Calculated properties

TiNiAg (I4mm) by DFT (r2SCAN) -> magnitude of the Ni quadrupole coupling constant 11.2 MHz, highest Ni NQR frequency 5.61 MHz, electric field gradient V_zz at Ag -4.32 ×10²¹ V/m², EFG asymmetry parameter η at the Ag site 0.00